{"formula": "Cs2NpIr3O12", "sg": "R-3m", "xc": "r²SCAN", "volume [Å³ per atom]": 15}
{"formula": "Sc4InAl2N7", "sg": "R-3m", "xc": "HSE", "computed smallest direct gap [eV]": 2.773}
{"formula": "Ruddlesden-Popper Sr2TiO4", "sg": "I4/mmm", "xc": "a fit to the RPA's screening (on r²SCAN's bands)", "inverse range of the screening [Å⁻¹]": 1.42}
{"formula": "AuAl", "sg": "P63/mmc", "xc": "LAK", "density of states within about 0.2 eV of the Fermi level [states/eV per atom]": 0.304, "mean Fermi velocity [10⁵ m/s]": 11.88}
{"formula": "Ra2MgCl6", "sg": "P2_1/c", "xc": "r²SCAN+rVV10", "rms displacement along one axis at 0 K (Ra) [Å]": 0.041, "rms displacement along one axis at 0 K (Mg) [Å]": 0.058, "rms displacement along one axis at 0 K (Cl) [Å]": 0.061}
{"formula": "Tl2MnCrBr6", "sg": "I4/m", "xc": "HSE", "sizes of the largest moments within atomic spheres (Mn) [μB]": 4.52, "sizes of the largest moments within atomic spheres (Cr) [μB]": 3.58}
{"formula": "Sr2SmMgN3", "sg": "C2/m", "xc": "r²SCAN", "volume [Å³ per atom]": 20}
{"formula": "IrSb2", "sg": "P21/c", "xc": "r²SCAN", "mean phonon frequency (Ir) [cm-1]": 140, "mean phonon frequency (Sb) [cm-1]": 157}
{"formula": "KCuC2", "sg": "P4_2/mmc", "xc": "r²SCAN", "field gradient Vzz (K) [×10²¹ V/m²]": 0.43, "field gradient's asymmetry (K)": 0.00, "quadrupole coupling size (K) [MHz]": 0.625, "highest NQR line (K) [MHz]": 0.312, "field gradient Vzz (Cu) [×10²¹ V/m²]": -19.0, "field gradient's asymmetry (Cu)": 0.12}
{"formula": "Y6BiSb2As3", "sg": "C2/m", "xc": "r²SCAN+rVV10", "unscreened plasma energy of free electrons [eV]": 2.24, "least unscreened plasma energy over polarisations [eV]": 2.17, "lowest plasmon [eV]": 15.65, "sunlight absorbed by an opaque piece [%]": 62, "daylight through a 10 nm film [%]": 40, "width of hyperbolic range [eV]": 0.00}
{"formula": "filled skutterudite EuFe4Sb12", "xc": "r²SCAN", "nearest neighbours (Fe–Sb) [Å]": 2.57, "nearest neighbours (Eu–Sb) [Å]": 3.43}
{"formula": "Ca2RuGe2", "sg": "C2/m", "xc": "r²SCAN", "volume [Å³ per atom]": 22}
{"formula": "SrIr2GeSi", "sg": "I4mm", "xc": "r²SCAN", "unscreened plasma energy of free electrons [eV]": 4.07, "least unscreened plasma energy over polarisations [eV]": 3.58, "lowest plasmon [eV]": 15.25, "sunlight absorbed by an opaque piece [%]": 52, "daylight through a 10 nm film [%]": 34, "width of hyperbolic range [eV]": 0.00}
{"formula": "TiTaNbMo6", "sg": "Fmm2", "xc": "GGA-PBEsol", "density of states within about 0.2 eV of the Fermi level [states/eV per atom]": 0.657, "shear modulus (Hill average) [GPa]": 91.76, "Young's modulus (Hill average) [GPa]": 244.1, "Poisson's ratio (Hill average)": 0.330, "longitudinal speed of sound in a polycrystal [km/s]": 5.868, "transverse speed of sound in a polycrystal [km/s]": 2.956}
{"formula": "Lu2Ir3Si5", "sg": "Ibam", "xc": "r²SCAN", "mean Bader charge (Lu) [e]": 1.76, "mean Bader charge (Ir) [e]": -2.28, "mean Bader charge (Si) [e]": 0.66}
{"formula": "glassy Si-B-O-N (cation ratio Si:B = 55:45, N/(N+O) = 0.55)", "xc": "r²SCAN+rVV10", "remark": "a learned potential made the glass", "longitudinal speed of sound [km/s]": 7.92, "transverse speed of sound [km/s]": 4.55}
{"formula": "La3Pd4Ga2", "sg": "C2/m", "xc": "r²SCAN", "width of hyperbolic range [eV]": 0.00, "mean interband ε2 from 800 to 2500 nm": 41}
{"formula": "SmCoGa4", "sg": "Cmcm", "xc": "r²SCAN", "remark": "4f moments left out", "net moment [μB per atom]": 0.0}
{"formula": "Na2Lu3(TeO3)4I3", "sg": "P2/c", "xc": "r²SCAN", "computed band gap [eV]": 2.5}
{"formula": "ZrVBi", "sg": "I4/mmm", "xc": "GGA-PBEsol", "net moment [μB per atom]": 0.2}
{"formula": "glassy Si-Sr-O-N (cation ratio Si:Sr = 86:14, N/(N+O) = 0.71)", "xc": "r²SCAN with HSE06's shift", "remark": "a learned potential made the glass", "computed Tauc gap [eV]": 4.748, "refractive index at 633 nm": 1.892}
{"formula": "(100)-oriented CaNiGa3 surface", "sg": "Pm-3m", "case": "spin polarization neglected", "xc": "r²SCAN", "surface energy [J/m²]": 0.6}
{"formula": "BaY2Ni4Ga2", "sg": "C2/m", "xc": "r²SCAN", "field gradient Vzz (Ga) [×10²¹ V/m²]": 8.97, "field gradient's asymmetry (Ga)": 0.26, "quadrupole coupling size (Ga) [MHz]": 37.1, "highest NQR line (Ga) [MHz]": 18.8}
{"formula": "ScHf2Zr3N6", "sg": "C2/m", "xc": "r²SCAN", "interband ε2 (0.5 eV)": 52, "interband ε2 (0.75 eV)": 67, "interband ε2 (1 eV)": 17, "interband ε2 (1.25 eV)": 7.1, "interband ε2 (1.5 eV)": 3.8, "interband ε2 (2 eV)": 1.4}